{"formula": "SrAlSbO₅", "sg": "No. 15", "xc": "r²SCAN", "energy above hull [meV/atom]": 1, "cohesive energy [eV/atom]": 5.41, "density [g/cm³]": 5.02, "formation energy with spin-orbit coupling [eV/atom]": -2.633}
{"formula": "HoWB4", "sg": "Pbam", "xc": "r²SCAN", "remark": "4f levels left out", "energy above hull [meV/atom]": 0.0, "density [g/cm³]": 10.35, "formation energy with spin-orbit coupling [eV/atom]": -0.650}
{"formula": "Pr₂Be₂SiO₇", "sg": "No. 113", "xc": "r²SCAN", "remark": "4f levels left out", "energy above hull [meV/atom]": 0.0, "density [g/cm³]": 5.27}
{"formula": "CuC₁₀N₃H₉Cl₂", "sg": "No. 5", "xc": "r2SCAN+rVV10", "energy above hull [meV/atom]": 228, "cohesive energy [eV/atom]": 4.90, "density [g/cm³]": 1.90}
{"formula": "Na₄PbGe₂Se₆", "sg": "No. 5", "xc": "r2SCAN+rVV10", "energy above hull [meV/atom]": 0.0, "cohesive energy [eV/atom]": 3.38, "density [g/cm³]": 4.63, "formation energy with spin-orbit coupling [eV/atom]": -0.907}
{"formula": "LiTl₅Br₆", "sg": "No. 12", "xc": "r2SCAN+rVV10", "energy above hull [meV/atom]": 47, "cohesive energy [eV/atom]": 2.89, "density [g/cm³]": 6.39, "formation energy with spin-orbit coupling [eV/atom]": -0.968}
{"formula": "C₁₆H₁₂ClNOS", "sg": "No. 2", "xc": "r2SCAN+rVV10", "energy above hull [meV/atom]": 241, "cohesive energy [eV/atom]": 5.16, "density [g/cm³]": 1.48}
{"formula": "C19H19NS", "sg": "P21", "xc": "r2SCAN+rVV10", "energy above hull [meV/atom]": 197, "cohesive energy [eV/atom]": 4.94, "density [g/cm³]": 1.27}
{"formula": "AuIn₃O₆", "sg": "No. 2", "xc": "r²SCAN", "energy above hull [meV/atom]": 31, "cohesive energy [eV/atom]": 4.17, "density [g/cm³]": 8.56, "formation energy with spin-orbit coupling [eV/atom]": -1.411}
{"formula": "C10H10AgF6N4PS", "sg": "P21212", "xc": "r2SCAN+rVV10", "energy above hull [meV/atom]": 210, "cohesive energy [eV/atom]": 4.71, "density [g/cm³]": 2.30}
{"formula": "Ag₅BiF₈", "sg": "No. 82", "xc": "r²SCAN", "energy above hull [meV/atom]": 1, "cohesive energy [eV/atom]": 3.27, "density [g/cm³]": 7.62, "formation energy with spin-orbit coupling [eV/atom]": -1.530}
{"formula": "RbSeO2Cl", "sg": "P21/m", "xc": "r²SCAN", "energy above hull [meV/atom]": 10, "cohesive energy [eV/atom]": 3.35, "density [g/cm³]": 3.19}
{"formula": "BaCuIO₆", "sg": "No. 149", "xc": "r²SCAN", "energy above hull [meV/atom]": 0.0, "cohesive energy [eV/atom]": 3.87, "density [g/cm³]": 5.27, "formation energy with spin-orbit coupling [eV/atom]": -1.167}
{"formula": "CuOsCl6", "sg": "C2/m", "xc": "r2SCAN+rVV10", "energy above hull [meV/atom]": 12, "cohesive energy [eV/atom]": 3.29, "density [g/cm³]": 4.25, "formation energy with spin-orbit coupling [eV/atom]": -0.719}
{"formula": "Rb3Ho(AsO4)2", "sg": "P-3m1", "xc": "r²SCAN", "remark": "4f levels left out", "energy above hull [meV/atom]": 0.0, "density [g/cm³]": 4.83}
{"formula": "Ag₂AlF₅", "sg": "No. 63", "xc": "r²SCAN", "energy above hull [meV/atom]": 46, "cohesive energy [eV/atom]": 4.21, "density [g/cm³]": 4.92}
{"formula": "Zn3Ti2O7", "sg": "Cmc21", "xc": "r²SCAN", "energy above hull [meV/atom]": 68, "cohesive energy [eV/atom]": 5.23, "density [g/cm³]": 5.49}
{"formula": "K₃Ac₃PuSe₈", "sg": "No. 166", "xc": "r2SCAN+rVV10", "energy above hull [meV/atom]": 61, "cohesive energy [eV/atom]": 4.60, "density [g/cm³]": 5.27, "formation energy with spin-orbit coupling [eV/atom]": -1.964}
{"formula": "Sr2ThH8", "sg": "Immm", "xc": "r²SCAN", "energy above hull [meV/atom]": 0.0, "cohesive energy [eV/atom]": 3.20, "density [g/cm³]": 5.23, "formation energy with spin-orbit coupling [eV/atom]": -0.631}
{"formula": "Na₂PbPuTe₄", "sg": "No. 10", "xc": "r2SCAN+rVV10", "energy above hull [meV/atom]": 29, "cohesive energy [eV/atom]": 3.37, "density [g/cm³]": 6.42, "formation energy with spin-orbit coupling [eV/atom]": -0.967}
{"formula": "Li₄MnFe₃(BO₃)₄", "sg": "No. 1", "xc": "r2SCAN+U", "energy above hull [meV/atom]": 2, "density [g/cm³]": 3.43}
{"formula": "stannite CuZn₂InS₄", "xc": "r²SCAN", "energy above hull [meV/atom]": 5, "cohesive energy [eV/atom]": 3.44, "density [g/cm³]": 4.46}
{"formula": "PbTh(PO4)2", "sg": "P-1", "xc": "r²SCAN", "energy above hull [meV/atom]": 0.0, "cohesive energy [eV/atom]": 6.00, "density [g/cm³]": 6.81, "formation energy with spin-orbit coupling [eV/atom]": -2.777}
{"formula": "CsLiHgSe₂", "sg": "No. 119", "xc": "r2SCAN+rVV10", "energy above hull [meV/atom]": 0.0, "cohesive energy [eV/atom]": 2.77, "density [g/cm³]": 5.93, "formation energy with spin-orbit coupling [eV/atom]": -1.071}
{"formula": "BaCuO₂", "sg": "No. 194", "xc": "r2SCAN+U", "energy above hull [meV/atom]": 213, "density [g/cm³]": 4.40}
{"formula": "MnIn₂SnI₆", "sg": "No. 146", "xc": "r2SCAN+U+rVV10", "energy above hull [meV/atom]": 72, "density [g/cm³]": 4.85, "formation energy with spin-orbit coupling [eV/atom]": -0.529}
{"formula": "KAgFe₂Cl₈", "sg": "No. 164", "xc": "r2SCAN+U+rVV10", "energy above hull [meV/atom]": 62, "density [g/cm³]": 2.44}
{"formula": "K₂MgB₄N₄H₂₀", "sg": "No. 88", "xc": "r²SCAN", "energy above hull [meV/atom]": 34, "cohesive energy [eV/atom]": 3.49, "density [g/cm³]": 1.21}
{"formula": "SnSbS₂Cl", "sg": "No. 11", "xc": "r2SCAN+rVV10", "energy above hull [meV/atom]": 57, "cohesive energy [eV/atom]": 3.32, "density [g/cm³]": 4.16, "formation energy with spin-orbit coupling [eV/atom]": -0.563}
{"formula": "FeNbMoO₆", "sg": "No. 102", "xc": "r2SCAN+U", "energy above hull [meV/atom]": 56, "density [g/cm³]": 5.51}
{"formula": "TlAgB₂Br₈", "sg": "No. 148", "xc": "r2SCAN+rVV10", "energy above hull [meV/atom]": 10, "cohesive energy [eV/atom]": 3.10, "density [g/cm³]": 5.10, "formation energy with spin-orbit coupling [eV/atom]": -0.582}
{"formula": "BaHgSbH", "sg": "P3m1", "xc": "r2SCAN+rVV10", "energy above hull [meV/atom]": 0.0, "cohesive energy [eV/atom]": 2.71, "density [g/cm³]": 7.52, "formation energy with spin-orbit coupling [eV/atom]": -0.705}